Calculated properties

According to r2SCAN+rVV10, C$_{18}$H$_{14}$N$_{2}$ in P2$_{1}$, No. 4 has a volume per atom of 8.8 A^3/atom. According to r2SCAN meta-GGA, Bi1 Br1 O2 Sr1 in Cmcm, No. 63 (at 300 kelvin) has a lattice thermal conductivity κ$_{L}$ in the a direction of 3.4 W/(m K), a lattice thermal conductivity along the b axis of 1.0 W/(m K) and a lattice thermal conductivity κ$_{l}$ in the c direction of 5.6 W/(m K).